Calculated properties

We ran vdW-DF-cx on cubic BaSrScTiO6 [F-43m, #216] and found that its cell volume is 526.6 Å³ and its number of atoms in the cell is 40.